Calculated properties

r2SCAN run on ordered Si0.5Sn0.25Ge0.25 [Cc, #9], +1% [001] uniaxial strain finished: cell volume per atom = 24 Å3/atom
r2SCAN+rVV10 run on amorphous Ta58Pb42 oxide (remark: a learned potential made the glass) finished: 300 K min. thermal conductivity (Cahill-Pohl) = 0.52 W/(m·K), glass-limit thermal conductivity from Cahill's formula for T ≫ ΘD = 0.54 W/(m·K), longitudinal sound velocity vl = 2.97 km/s, transverse sound velocity = 1.58 km/s
r2SCAN run on HfZr5N5 [C2/m, #12], P in dilute solid solution finished: E_sol(P) = -0.87 eV, enthalpy of dissolution per P atom at saturation = 2.52 eV, P impurity relaxation volume Ω_rel = 13.7 Å3
MACE-MPA-0+D3(BJ) (machine-learned potential) run on BiSI [P21/m], on the lattice of BiSBr finished: lowest optical phonon frequency at Γ (imaginary shown as negative) = 51.29 1/cm
HSE06 run on PtS2O6F2 [P-3, #147] finished: theoretical direct band gap = 4.26 eV
r2SCAN run on VW [P21/m, #11] finished: unscreened Drude ħω_p = 6.85 eV, lowest of the three principal unscreened plasma energies = 6.38 eV, lowest plasmon energy = 10.72 eV, −ε′/ε″ (633 nm) = 0.01, solar absorptance of an opaque sample = 36 %, daylight transmission at 10 nm thickness = 18 %
r2SCAN+U run on RbTiP2O7 [P21/c] finished: stiffness coefficient c11 = 80.4 GPa, stiffness coefficient c12 = 33.2 GPa, stiffness coefficient c13 = 29.6 GPa, stiffness coefficient c22 = 103 GPa, stiffness coefficient c23 = 27.8 GPa, stiffness coefficient c33 = 144 GPa
r2SCAN+U run on Ag2MgMnO4 [P2/m, #10] finished: stiffness coefficient c11 = 222 GPa, stiffness coefficient c12 = 61.9 GPa, stiffness coefficient c13 = 81.8 GPa, stiffness coefficient c22 = 242 GPa, stiffness coefficient c23 = 81.6 GPa, stiffness coefficient c33 = 429 GPa